Q: What does HSE06 give for Ge5S4Te (R-3m)?
A: The unit-cell volume (hexagonal axes) is 627.7 Å³ and the number of formula units Z is 3.

Q: What does PBEsol give for CaCu4Zn4 (I4/m)?
A: The unit-cell volume (18 atoms) is 287.1 Å³ and the volume per atom is 15.95 Å³.

Q: What does r2SCAN give for KHgAs (P4/nmm)?
A: The unit-cell volume is 168.7 Å³ and the number of atoms in the cell is 6.

Q: What does LDA give for CaAu2Al (P6_3/mmc)?
A: The unit-cell volume (8 atoms) is 155.6 Å³.

Task: estimate the r2SCAN result for Si3AsP2Cl3 (P31m).
Answer: unit-cell volume 219.8 Å³ and number of formula units Z 1

Q: What does r2SCAN give for BaMgAu4Zn2 (R-3m)?
A: The unit-cell volume (hexagonal axes, 24 atoms) is 505.2 Å³.

Task: estimate the PBEsol result for NpN (Fm-3m).
Answer: unit-cell volume 110.3 Å³, number of formula units Z 4 and volume per atom 13.79 Å³

Task: estimate the HSE06 result for CoPdAgIn (Pmmm).
Answer: unit-cell volume 66.03 Å³, number of atoms in the cell 4 and volume per atom 16.51 Å³

Q: What does HSE06 give for BiMoO4 (Pna2_1)?
A: The unit-cell volume (Z = 4) is 330.5 Å³ and the volume per atom is 13.77 Å³.

Task: estimate the HSEsol result for MgS2 (Pa-3).
Answer: unit-cell volume (12 atoms) 221.6 Å³

Task: estimate the PET-OMat-S (machine-learned potential) result for Zr2Ir (I4/mcm).
Answer: unit-cell volume 245.8 Å³, number of atoms in the cell 12 and volume per atom 20.48 Å³

Q: What does r2SCAN give for ZrPdAuIn (F-43m)?
A: The unit-cell volume (16 atoms) is 297.8 Å³.